Calculated properties

PBE predicts that hexagonal Co$_4$InBi (P$\bar{6}$m2) (remark: another spin order may be lower) has a total magnetic moment of 4.11 μB per formula unit.
r²SCAN gives NaCr3Se5 (Cmcm) a total magnetic moment of 9.0 μB per formula unit.
r2SCAN+rVV10 gives triclinic TeSeO (P$\bar{1}$) a total magnetic moment of 0.00 μB per formula unit.
EV93 gives monoclinic HfVSeTe$_3$ (Pm) (remark: another spin order may be lower) a total magnetic moment of 1.33 μB per formula unit.
r²SCAN gives tetragonal LaThRu$_2$As$_2$O$_2$ (P4mm) a total magnetic moment of 0.00 μB per formula unit.
r2SCAN+rVV10 gives tetragonal Rb$_2$K$_2$OCl$_2$ (I4/mmm) a total magnetic moment of 0.00 μB per formula unit.
PBEsol gives orthorhombic V$_2$Al$_5$Ge$_5$ (Cmcm) a total magnetic moment of 0.00 μB per formula unit.
r²SCAN gives cubic ScReIr$_6$ (Fm$\bar{3}$m) a total magnetic moment of 0.00 μB per formula unit.
HSE06 gives monoclinic Rb$_3$Cu$_2$Cl$_9$ (C2/c) (remark: the magnetic order is undecided) a total magnetic moment of 0.00 μB per formula unit.
r²SCAN gives tetragonal Li$_7$Ag$_{32}$AuF$_{40}$ (P4) a total magnetic moment of 0.00 μB per formula unit.
r²SCAN predicts that monoclinic Sc$_4$Ni$_2$Hg$_5$ (P2/m) has a total magnetic moment of 0.00 μB per formula unit.
r²SCAN predicts that tetragonal GdO$_2$ (P4$_2$/mnm) (remark: another spin order may be lower) has a total magnetic moment of 6.0 μB per formula unit.